When VTiP [Pnma, no. 62] is calculated with r2SCAN meta-GGA, the mean Bader atomic volume of titanium is 10.3 Å3, the mean Bader atomic volume of vanadium is 11.3 Å3 and the mean Bader atomic volume of phosphorus is 18.8 Å3.
We ran r²SCAN+U on sillenite CoBi12O20 and found that its 6s-projected electron count per Bi site in the occupied bands is 1.7, its centre of gravity of the occupied Bi 6s states with respect to the top of the valence band is -8.29 eV, its 6p-projected electron count per Bi site in the occupied bands is 1.4, its centre of gravity of the occupied Bi 6p states with respect to the top of the valence band is -3.51 eV, its 3d-projected electron count per Co site in the occupied bands is 6.7 and its centre of gravity of the occupied Co 3d states with respect to the top of the valence band is -5.09 eV.
When PbTiO3 [Pbam] is calculated with HSE06, of the electrons alone, at long wavelengths, the optical anisotropy Δn is 0.059 and the real part of the refractive index is 2.559. In experiments on PbTiO3 (tetragonal, P4mm), the refractive index is 2.75 (at 589 nm).
We ran r²SCAN+rVV10 on CaCuMnTe3 [P21/m] and found that its modulus of rigidity (G) is 16.6 GPa, its elastic modulus is 43.8 GPa, its Poisson's ratio σ is 0.32, its ρ is 5.89 g/cm3, its incompressibility K is 38.3 GPa and its elastic anisotropy index Aᵁ is 1.5.
We ran r²SCAN+rVV10 on CrPSe2S2 [C2/m, no. 12] and found that its single-axis rms displacement u_rms (Cr, 0 K) is 0.044 Å, its single-axis rms displacement u_rms (P, 0 K) is 0.047 Å, its single-axis rms displacement u_rms (Se, 0 K) is 0.042 Å and its single-axis rms displacement u_rms (S, 0 K) is 0.056 Å.
When the (110) surface of pseudowollastonite-type SrGeO3 [C2/c] (ending in half a plane of SrO2 over O, from the bulk band edges) is calculated with HSE06 hybrid DFT, the surface ionisation energy is 7.00 eV.
When the K 2p XPS peak of CoK2F4 [C2/m, no. 12] (reference: potassium, in space group 229) is calculated with r2SCAN meta-GGA, the VBM-referenced binding energy (BE) is 293.39 eV, the binding energy shift ΔEB is -1.21 eV, the initial-state term of the binding energy shift ΔEB is -3.21 eV and the final-state relaxation component of ΔBE is 2.00 eV.
When Sn5Al2Ba2 [P4/mmm, no. 123] is calculated with r2SCAN meta-GGA, the absorption cross section per unit volume of a small sphere in water from 400 to 700 nm is 15 μm²/μm³ and the absorption cross section per unit volume of a small sphere in water from 700 to 1350 nm is 3.2 μm²/μm³.
When a H interstitial defect in AlMg2CuSe4 [I-42m, no. 121] (in the growth environment that most promotes this defect) is calculated with r²SCAN with HSE06 band edges, the defect formation energy at the valence band maximum (q = +1) is 0.53 eV and the defect formation energy at the valence band maximum (q = -1) is 3.30 eV.
When the α-Al (100)/cubic Ba2MgWO6 (100) interface is calculated with r²SCAN+rVV10 (remark: this method failed a lab check: work of separation), the work of interfacial separation is 1.83 J m-2.
We ran PET-OMAD-S (machine-learned potential) on AlB3P2Sb2 [Cmm2, no. 35] and found that its V/N is 16.7 Å³/atom.
When Pt3Na2O8 [C2/m, no. 12] is calculated with r2SCAN meta-GGA, the Bader partial charge averaged over Na sites is 0.90 e, the Bader partial charge averaged over Pt sites is 1.73 e and the Bader partial charge averaged over O sites is -0.87 e.
When P4/mmm MnPt(001) on Fm-3m GdSb(100) is calculated with r²SCAN+rVV10, the work of interfacial separation is 2.58 J m-2, the minimum distance across the interface d_min is 2.70 Å and the contact potential difference Φ(MnPt) − Φ(GdSb) is 1.05 eV.
When ZnB2O4 [C2/c, no. 15] is calculated with r2SCAN meta-GGA, the hydrostatic pressure coefficient of the energy gap is 57.4 meV/GPa, the calculated dE_g/d ln V is -5.99 eV and the incompressibility K is 104 GPa.
When AlIr2Mg [P4/mmm, no. 123] is calculated with r2SCAN meta-GGA, the enthalpy of formation is -0.75 eV/atom.
When Pd3Na4O8 [R-3m, no. 166] is calculated with r²SCAN shifted to the HSE06 gap, the n(0) is 2.30, the electronic part of the relative permittivity (εel) is 5.30, the n(589 nm) is 2.46, the zero-frequency electronic birefringence Δn(0) is 0.269, the birefringence value (Δn) at λ = 589 nm is 0.320 and the photon energy at which the direct absorption coefficient reaches 1 μm⁻¹ is 2.69 eV.
When SnTaRh2 [I4/mmm, no. 139] is calculated with r2SCAN meta-GGA, the interband part of Im ε(ω) at a photon energy of 3 eV is 21 and the interband part of Im ε(ω) at a photon energy of 5 eV is 13.
When Ti2CoIn [P-1] is calculated with DFT (PBEsol), the calculated bandgap is 0.00 eV.
When KNaSbH [P3m1] is calculated with r2SCAN meta-GGA, the enthalpy of formation is -0.38 eV/atom.
When Hf2TiAl3 [P63/mmc] is calculated with r2SCAN meta-GGA, the L* value is 77, the CIELAB a* (+ red, − green) is 4, the color parameter b* is -2 and the C* is 4.
When InRu5Y2B2 [P4/mbm, no. 127] is calculated with r2SCAN meta-GGA, the 5p-projected electron count per In site in the occupied bands is 2.2, the centre of gravity of the occupied In 5p states with respect to the Fermi energy is -2.78 eV, the 2p-projected electron count per B site in the occupied bands is 2.3 and the centre of gravity of the occupied B 2p states with respect to the Fermi energy is -3.60 eV.
When the tetragonal Fe2B (211)/orthorhombic AlInN2 (010) [wurtzite (10-10)] interface is calculated with r²SCAN+rVV10 (remark: this method failed a lab check: work of separation), the work of interfacial separation is 2.75 J m-2.
When GaCu2Ba2 [R-3m, no. 166] is calculated with r²SCAN+rVV10, the interband part of Im ε(ω) at a photon energy of 0.5 eV is 43, the interband part of Im ε(ω) at a photon energy of 0.75 eV is 28, the interband part of Im ε(ω) at a photon energy of 1 eV is 23, the interband part of Im ε(ω) at a photon energy of 1.25 eV is 16, the interband part of Im ε(ω) at a photon energy of 1.5 eV is 12 and the interband part of Im ε(ω) at a photon energy of 2 eV is 8.7.
When Cr2V3B6 [Cmmm, no. 65] is calculated with r²SCAN, harmonic, the highest phonon frequency calculated with r2SCAN is 934 cm^-1, the lowest wavenumber of the cell-doubling phonons calculated with r2SCAN (negative if imaginary) is 98 cm^-1, the upper bound over lower bound of the lowest forbidden phonon frequency range (DFT-r2SCAN, 1 if there is none) is 1.3 and the harmonic vibrational heat capacity per unit volume at 298 K calculated with r2SCAN is 3.184 MJ/(m³·K).
We ran r²SCAN+SOC on PtRuFeNb [Pmmm, no. 47] and found that its orbital magnetic moment of platinum with spins along the b axis is 0.013 μB.
We ran r²SCAN+U on SrCoAs2O7 [P21/c] and found that its vibrational free energy at 50 K is 71 meV per atom, its vibrational free energy at 100 K is 69 meV per atom, its vibrational free energy at 200 K is 59 meV per atom, its vibrational free energy at 298 K is 41 meV per atom, its vibrational free energy at 600 K is -49 meV per atom and its vibrational free energy at 1000 K is -222 meV per atom.
When Se vacancy in ScPSe3S [P-1] (site 2i at 0.12 0.54 0.79, in the growth that favours it most) is calculated with r²SCAN+rVV10 with HSE06 band edges (remark: further charges may be stable), the formation energy (EF = Eg/2) is 0.96 eV.
When ScY2Na3Se6 [C2/m, no. 12] (at T = 600 K) is calculated with r²SCAN+rVV10, the force from third-order IFCs as % of that from second-order IFCs at classical thermal displacements is 27, the percentage of the inverse lifetime of heat-carrying phonons due to four-phonon collisions is 18 and the tunnelling contribution as a percentage of thermal conductivity is 19.
We ran r2SCAN meta-GGA on Co6La12Si [Im-3, no. 204] and found that its V/N is 27.3 Å³/atom.
We ran SevenNet-l3i5 (machine-learned potential) on pyrochlore Ir2In2O7 and found that its arithmetic mean of the Voigt and Reuss shear moduli is 80.63 GPa, its E_Hill is 210.4 GPa, its C11 is 288.1 GPa, its C12 is 125.0 GPa, its C44 is 80.01 GPa and its largest normal-mode wavenumber at the simulation cell's Brillouin-zone center is 709.3 cm^-1.
When YBaLiS3 [Cmcm, no. 63] is calculated with r2SCAN meta-GGA, the elastic stiffness C44 is 12.4 GPa, the elastic stiffness C55 is 38.4 GPa and the elastic stiffness C66 is 40.0 GPa.
We ran r²SCAN with HSE06 band edges on Be vacancy in zinc-blende BeS [F-43m] and found that its spectral width of the emission at room temperature (e⁻ capture, initial q = -1) is 0.41 eV.